Simulation summary

Task: estimate the PBE0 result for ordered BeGeP₀.₅As₁.₅ in C2.
Answer: unit cell volume 304.7 Å³ and number of atoms in the cell 16